First-principles data

Within B3LYP, TmPt2 (Fd-3m) is found to have a unit cell volume (Z = 8) of 456.2 Å³ and a volume per atom of 19.01 Å³. In4S3 (R-3m) was studied in DFT (LDA), where its volume of the unit cell (hexagonal axes) equals 469.6 Å³, its number of formula units Z equals 3 and its volume per atom equals 22.36 Å³.